Simulation summary

When PdPt5 [C2/m] is calculated with CHGNet 0.3.0 (machine-learned potential), the unit cell volume is 187.6 Å³, the number of atoms in the cell is 12 and the volume per atom is 15.64 Å³.

When ZnLi2SiSe4 [Pc] is calculated with r2SCAN+rVV10, the volume of the unit cell (16 atoms) is 359.2 Å³.

When PtRuSc2 [Fm-3m] is calculated with r2SCAN, the unit-cell volume is 270.1 Å³, the number of atoms in the cell is 16 and the volume per atom is 16.88 Å³.

We ran BLYP on spinel ZnGa2O4 [Fd-3m] and found that its conventional cell volume (Z = 8) is 621.0 Å³ and its volume per atom is 11.09 Å³.

We ran PW91 on Co4GeSi [P-6m2] and found that its volume of the conventional unit cell is 66.98 Å³, its number of formula units Z is 1 and its volume per atom is 11.16 Å³.

We ran HSE06+D3 on trigonal Bi2Cs3Br9 and found that its cell volume (14 atoms) is 522.6 Å³.

When Sr2CuWS6 [Fm-3m] is calculated with RPBE, the cell volume is 899.4 Å³ and the number of atoms in the cell is 40.

When TiAg2BaS4 [I-42m] is calculated with r2SCAN+rVV10, the unit cell volume is 378.4 Å³, the number of formula units Z is 2 and the volume per atom is 23.65 Å³.

We ran r2SCAN on Pt3Nb2 [I4/mmm] and found that its unit-cell volume (10 atoms) is 162.9 Å³.

We ran r2SCAN on Sc5In3 [P63/mcm] and found that its conventional cell volume is 381.8 Å³, its number of atoms in the cell is 16 and its volume per atom is 23.86 Å³.

When LaPt2In2B [P4/mmm] is calculated with r2SCAN, the volume of the conventional unit cell (6 atoms) is 118.3 Å³.

When Nb2TaZr2N5 [Imm2] is calculated with SevenNet-l3i5 (machine-learned potential), the cell volume V (20 atoms) is 229.2 Å³.

We ran r2SCAN on PtBr2 [Pnnm] and found that its volume of the unit cell is 190.7 Å³ and its number of atoms in the cell is 6.

We ran PBE+D3(BJ) on ordered Al0.5Ga0.5As [Pm] and found that its conventional cell volume is 368.6 Å³ and its number of atoms in the cell is 16.

When AlNb [Cmcm] is calculated with PBEsol, the cell volume V is 132.7 Å³ and the number of formula units Z is 4.

When B2 LaMg [Pm-3m] is calculated with PBEsol, the unit cell volume (Z = 1) is 59.70 Å³.

When PbSe [I41/a] is calculated with PBE, the volume of the conventional unit cell is 1017 Å³, the number of formula units Z is 16 and the volume per atom is 31.79 Å³.

When Y10Pb4C3 [I4/mmm] is calculated with r2SCAN, the unit cell volume is 845.2 Å³, the number of formula units Z is 2 and the volume per atom is 24.86 Å³.

When In3AlSe4 [P1] is calculated with rev-vdW-DF2, the unit cell volume is 228.7 Å³, the number of formula units Z is 1 and the volume per atom is 28.59 Å³.

When AlB3N3P [Imm2] is calculated with rev-vdW-DF2, the unit cell volume (Z = 2) is 183.0 Å³.

We ran PBEsol on Zn2CdSSe2 [C222] and found that its volume of the conventional unit cell (Z = 2) is 247.5 Å³.

We ran r2SCAN+rVV10 on C14H20N2S2 [P21/c] and found that its unit cell volume (76 atoms) is 684.0 Å³ and its volume per atom is 9.000 Å³.

We ran LDA on ordered Mg0.5Zn0.5S [P3m1] and found that its cell volume is 82.63 Å³ and its number of atoms in the cell is 4.

When BaSrTiSnO6 [F-43m] is calculated with PET-MAD-S 1.6 (machine-learned potential), the conventional cell volume is 522.5 Å³, the number of atoms in the cell is 40 and the volume per atom is 13.06 Å³.